{"compound": "Ca4TiN4", "space_group": "P-1, #2", "method": "hybrid DFT (HSE06)", "calculated energy gap [eV]": 2.48}
{"compound": "orthorhombic TmVO3", "method": "hybrid DFT (HSE06)", "remark": "4f levels left out", "calculated energy gap [eV]": 2.89}
{"compound": "SnBSe3", "space_group": "P1, #1", "method": "hybrid DFT (HSE06)", "calculated energy gap [eV]": 1.30}
{"compound": "TiMo4Al", "space_group": "C2/m, #12", "system": "[001] axis strained uniaxially by +0.75%", "method": "DFT (LDA)", "calculated energy gap [eV]": 0.00}
{"compound": "CdSnGeAsP", "space_group": "P1, #1", "method": "hybrid DFT (HSE06)", "calculated energy gap [eV]": 0.06}
{"compound": "Mg2Ga2Sn3", "space_group": "P-1, #2", "system": "in the In2Ga2Sn3 lattice", "method": "hybrid DFT (HSE06)", "calculated energy gap [eV]": 0.00}
{"compound": "MgHfNi4", "space_group": "F-43m, #216", "method": "HSEsol", "calculated energy gap [eV]": 0.00}
{"compound": "AlB2", "space_group": "P6/mmm", "system": "(11-20) surface, 6.0 Å film", "method": "r2SCAN+D3(BJ)", "calculated energy gap [eV]": 0.00}
{"compound": "C14H18O2", "space_group": "P-1, #2", "method": "hybrid DFT (HSE06)", "calculated energy gap [eV]": 3.95}
{"compound": "molybdenum dibromide dioxide", "space_group": "Cc, #9", "method": "DFT (LDA)", "calculated energy gap [eV]": 1.12}
{"compound": "ordered Mg0.75Hg0.25S", "space_group": "Pmm2, #25", "method": "hybrid DFT (HSE06)", "calculated energy gap [eV]": 2.86}
{"compound": "Tb3ReO7", "space_group": "Amm2, #38", "method": "hybrid DFT (HSE06)", "remark": "4f levels left out", "calculated energy gap [eV]": 1.69}